Calculated properties

monoclinic SrCo3(P2O7)2 [P21/c, No. 14] | r2SCAN+U | energy lowering from the most stable collinear to a spiral spin structure: 0.0 meV per magnetic atom | angle away from parallel or antiparallel alignment for the spiral's nearest rotating spins: 0.00 degrees | magnitude of the spin-spiral wave vector q: 0 ° per nm